BiSi<sub>3</sub>Te<sub>6</sub> [C2/m] by r2SCAN+rVV10 -> volume of the unit cell (Z = 4) 1331 Å³
Ni3SeO5 [R3] by rVV10 -> unit cell volume (hexagonal axes) 354.3 Å³, number of formula units Z 3
Ta<sub>3</sub>TeBr<sub>7</sub> [Cm] by r2SCAN+rVV10 -> unit cell volume (22 atoms) 597.7 Å³
Ca4SSe3 [P4/mmm] by PET-OMAD-S (machine-learned potential) -> cell volume 196.1 Å³, number of formula units Z 1
wurtzite GaP by PET-MAD-S 1.6 (machine-learned potential) -> unit cell volume (4 atoms) 80.97 Å³
Sc<sub>2</sub>RuAu [Fm-3m] by r2SCAN+rVV10 -> volume of the unit cell 279.8 Å³, number of formula units Z 4
BaZnSb<sub>2</sub> [P4/nmm] by HSE06 -> conventional cell volume (Z = 2) 242.4 Å³
TiSi3C4 [P3m1] by r2SCAN -> unit-cell volume (Z = 1) 88.10 Å³